r2SCAN gives Pt7ZrGe2 in I4/mmm a small-sphere absorption in water over the 400–700 nm range of 10 μm²/μm³ and a small-sphere absorption in water over the 700–1350 nm range of 4.3 μm²/μm³. r2SCAN gives Pd2Rh2La3Ge4 in Immm a small-sphere absorption in water over the 400–700 nm range of 17 μm²/μm³ and a small-sphere absorption in water over the 700–1350 nm range of 6.5 μm²/μm³. r2SCAN gives Ga16Ir3La4 in P4/mmm a small-sphere absorption in water over the 400–700 nm range of 12 μm²/μm³ and a small-sphere absorption in water over the 700–1350 nm range of 3.0 μm²/μm³. r2SCAN gives RaRh4O8 in R-3m a small-sphere absorption in water over the 400–700 nm range of 5.5 μm²/μm³ and a small-sphere absorption in water over the 700–1350 nm range of 5.5 μm²/μm³. r2SCAN predicts that AlNb2C MAX phase in P6_3/mmc has a small-sphere absorption in water over the 400–700 nm range of 11 μm²/μm³ and a small-sphere absorption in water over the 700–1350 nm range of 5.8 μm²/μm³. r2SCAN gives ordered TiTa0.5Nb0.5 in Cmcm a small-sphere absorption in water over the 400–700 nm range of 16 μm²/μm³ and a small-sphere absorption in water over the 700–1350 nm range of 4.7 μm²/μm³. r²SCAN+rVV10 gives Bi6SnCa2 in C2/m a small-sphere absorption in water over the 400–700 nm range of 13 μm²/μm³ and a small-sphere absorption in water over the 700–1350 nm range of 3.7 μm²/μm³. r2SCAN gives Hf5O2N5 in C2/m a small-sphere absorption in water over the 400–700 nm range of 5.5 μm²/μm³ and a small-sphere absorption in water over the 700–1350 nm range of 12 μm²/μm³. r²SCAN+rVV10 predicts that Mo3K2As3 in P-6m2 has a small-sphere absorption in water over the 400–700 nm range of 9.8 μm²/μm³ and a small-sphere absorption in water over the 700–1350 nm range of 2.8 μm²/μm³. r2SCAN predicts that MnCrTa2 in Fm-3m has a small-sphere absorption in water over the 400–700 nm range of 7.9 μm²/μm³ and a small-sphere absorption in water over the 700–1350 nm range of 5.2 μm²/μm³. r2SCAN predicts that Sn2RhMg3 in Immm has a small-sphere absorption in water over the 400–700 nm range of 20 μm²/μm³ and a small-sphere absorption in water over the 700–1350 nm range of 6.0 μm²/μm³. r2SCAN predicts that AlCrMn2 in Fm-3m has a small-sphere absorption in water over the 400–700 nm range of 13 μm²/μm³ and a small-sphere absorption in water over the 700–1350 nm range of 5.9 μm²/μm³. r2SCAN predicts that ZnBaSi in P6_3/mmc has a small-sphere absorption in water over the 400–700 nm range of 13 μm²/μm³ and a small-sphere absorption in water over the 700–1350 nm range of 4.8 μm²/μm³. r2SCAN gives ScZrCoZn in F-43m a small-sphere absorption in water over the 400–700 nm range of 15 μm²/μm³ and a small-sphere absorption in water over the 700–1350 nm range of 6.5 μm²/μm³. r2SCAN gives InLa in P4/mmm a small-sphere absorption in water over the 400–700 nm range of 19 μm²/μm³ and a small-sphere absorption in water over the 700–1350 nm range of 5.8 μm²/μm³. r2SCAN gives Cu2Rh3Y in P6/mmm a small-sphere absorption in water over the 400–700 nm range of 15 μm²/μm³ and a small-sphere absorption in water over the 700–1350 nm range of 3.2 μm²/μm³.